r²SCAN gives orthorhombic W4SiC3 (space group Fmm2) a mean distance from Si to its 6 nearest neighbours of 2.351 Å.